{"formula": "CoSiGe", "sg": "P4/nmm", "xc": "PBEsol+DMFT", "electronic heat capacity coefficient γ [mJ/(mol K²)]": 3.393}
{"formula": "GdRuSi", "sg": "P4/nmm", "xc": "PBEsol+DMFT", "electronic heat capacity coefficient γ [mJ/(mol K²)]": 4.794}
{"formula": "(110)-oriented GaCuRhTa surface", "sg": "F-43m", "case": "slab thickness = 4.3 Å", "xc": "PBEsol+DMFT", "electronic heat capacity coefficient γ [mJ/(mol K²)]": 8.588}
{"formula": "MoLaO4", "sg": "I41/amd", "xc": "PBEsol+DMFT", "electronic heat capacity coefficient γ [mJ/(mol K²)]": 64.92}
{"formula": "PdNbSi", "sg": "Pnma", "case": "+2% [100] uniaxial strain", "xc": "PBEsol+DMFT", "electronic heat capacity coefficient γ [mJ/(mol K²)]": 4.572}
{"formula": "Pd2Se3", "sg": "R-3m", "xc": "PBEsol+DMFT", "electronic heat capacity coefficient γ [mJ/(mol K²)]": 3.965}
{"formula": "Al2Ir3Mo", "sg": "P4/mmm", "xc": "PBEsol+DMFT", "electronic heat capacity coefficient γ [mJ/(mol K²)]": 3.276}
{"formula": "vanadium(III) nitride (VN)", "sg": "I4/mmm", "case": "cell parameters taken from FeN", "xc": "PBEsol+DMFT", "electronic heat capacity coefficient γ [mJ/(mol K²)]": 5.054, "measured": "unstrained VN (B1, Fm-3m): Sommerfeld coefficient = 8.6 mJ/(mol K²) (low-temperature specific heat)"}
{"formula": "BV2", "sg": "P-3m1", "xc": "PBEsol+DMFT", "electronic heat capacity coefficient γ [mJ/(mol K²)]": 6.357}
{"formula": "ZnIr3Fe2", "sg": "P4/mmm", "xc": "PBEsol+DMFT", "electronic heat capacity coefficient γ [mJ/(mol K²)]": 41.226}
{"formula": "MnMoAs", "sg": "P42/mmc", "xc": "PBEsol+DMFT", "electronic heat capacity coefficient γ [mJ/(mol K²)]": 5.286}
{"formula": "VMn2Ga", "sg": "Fm-3m", "xc": "PBEsol+DMFT", "electronic heat capacity coefficient γ [mJ/(mol K²)]": 44.92}
{"formula": "HfZrVTe2Se4", "sg": "P1", "xc": "PBEsol+DMFT", "electronic heat capacity coefficient γ [mJ/(mol K²)]": 54.846}
{"formula": "Co2NiIr2Al5", "sg": "P-1", "case": "C2/m order", "xc": "PBEsol+DMFT", "electronic heat capacity coefficient γ [mJ/(mol K²)]": 27.96}
{"formula": "ordered TiSbTe0.5Se0.5", "sg": "Imm2", "case": "P = 1 GPa", "xc": "PBEsol+DMFT", "electronic heat capacity coefficient γ [mJ/(mol K²)]": 1.188}
{"formula": "CuCaO2", "sg": "P4/mmm", "xc": "PBEsol+DMFT", "electronic heat capacity coefficient γ [mJ/(mol K²)]": 3.836}
{"formula": "AuV", "sg": "P4/nmm", "case": "cell parameters taken from TiAu", "xc": "PBEsol+DMFT", "electronic heat capacity coefficient γ [mJ/(mol K²)]": 22.98}
{"formula": "Pt2NiPdS8", "sg": "P-1", "xc": "PBEsol+DMFT", "electronic heat capacity coefficient γ [mJ/(mol K²)]": 9.07}
{"formula": "TlNi5As", "sg": "P4/mmm", "case": "cell parameters taken from Ni5AlAs", "xc": "PBEsol+DMFT", "electronic heat capacity coefficient γ [mJ/(mol K²)]": 3.899}
{"formula": "In2MnZr6", "sg": "P-62m", "xc": "PBEsol+DMFT", "electronic heat capacity coefficient γ [mJ/(mol K²)]": 18.297}
{"formula": "palladium diselenide (PdSe2)", "sg": "P63/mmc", "xc": "PBEsol+DMFT", "electronic heat capacity coefficient γ [mJ/(mol K²)]": 3.753}
{"formula": "In2PdBr4Cl2", "sg": "I4/mmm", "xc": "PBEsol+DMFT", "electronic heat capacity coefficient γ [mJ/(mol K²)]": 2.151}
{"formula": "β-manganese monoboride (MnB)", "xc": "PBEsol+DMFT", "electronic heat capacity coefficient γ [mJ/(mol K²)]": 19.440, "measured": "Sommerfeld coefficient = 5.48 mJ/(mol K²)"}
{"formula": "ordered Ta0.75Nb0.25FeCoGa", "sg": "P-43m", "xc": "PBEsol+DMFT", "electronic heat capacity coefficient γ [mJ/(mol K²)]": 23.760}
{"formula": "(110)-oriented AlCuNiCo surface", "sg": "F-43m", "case": "slab thickness = 6.0 Å", "xc": "PBEsol+DMFT", "electronic heat capacity coefficient γ [mJ/(mol K²)]": 30.040}
{"formula": "CuMnTi4", "sg": "P4/mmm", "xc": "PBEsol+DMFT", "electronic heat capacity coefficient γ [mJ/(mol K²)]": 27.840}
{"formula": "IrTi", "sg": "Cmmm", "case": "(001) biaxial strain, ε = -0.75%", "xc": "PBEsol+DMFT", "electronic heat capacity coefficient γ [mJ/(mol K²)]": 3.832}
{"formula": "molybdenum(IV) selenide (MoSe2)", "sg": "P21/m", "case": "(001) biaxial strain, ε = -1.2%", "xc": "PBEsol+DMFT", "electronic heat capacity coefficient γ [mJ/(mol K²)]": 1.425}
{"formula": "ScTi2PdN", "sg": "I4/mcm", "xc": "PBEsol+DMFT", "electronic heat capacity coefficient γ [mJ/(mol K²)]": 6.915}
{"formula": "TiCo4Ga3", "sg": "Pmmm", "xc": "PBEsol+DMFT", "electronic heat capacity coefficient γ [mJ/(mol K²)]": 12.584}
{"formula": "CuSrSe2", "sg": "Cmcm", "case": "(001) biaxial strain, ε = +1.2%", "xc": "PBEsol+DMFT", "electronic heat capacity coefficient γ [mJ/(mol K²)]": 1.268}
{"formula": "InMn2WB4", "sg": "Pmmm", "xc": "PBEsol+DMFT", "electronic heat capacity coefficient γ [mJ/(mol K²)]": 50.016}